Computed values

compound & functional & remark & result \\
\hline
amorphous silicon-antimony-sulfur (18 at.% Si, 21 at.% Sb and 61 at.% S) & r2SCAN+rVV10 & a learned potential made the glass & harmonic c_V at 100 K 0.253 J g⁻¹ K⁻¹; harmonic c_V at 150 K 0.327 J g⁻¹ K⁻¹; harmonic c_V at 200 K 0.376 J g⁻¹ K⁻¹; harmonic c_V at 250 K 0.409 J g⁻¹ K⁻¹; harmonic c_V at 300 K 0.431 J g⁻¹ K⁻¹; harmonic c_V at 400 K 0.456 J g⁻¹ K⁻¹ \\
amorphous indium-germanium-silicon-selenium (12 at.% In, 31 at.% Ge, 13 at.% Si and 44 at.% Se) & r2SCAN+rVV10 & a learned potential made the glass & harmonic c_V at 500 K 0.325 J g⁻¹ K⁻¹; harmonic c_V at 600 K 0.328 J g⁻¹ K⁻¹ \\
amorphous gallium-silicon-tellurium-selenium (20 at.% Ga, 34 at.% Si, 30 at.% Te and 16 at.% Se) & r2SCAN+rVV10 & a learned potential made the glass & harmonic c_V at 500 K 0.323 J g⁻¹ K⁻¹; harmonic c_V at 600 K 0.327 J g⁻¹ K⁻¹ \\
amorphous C73H27 at 2.692 g/cm³ & r2SCAN+rVV10 & a learned potential made the glass; the glass is under strong stress & harmonic c_V at 500 K 1.38 J g⁻¹ K⁻¹; harmonic c_V at 600 K 1.62 J g⁻¹ K⁻¹ \\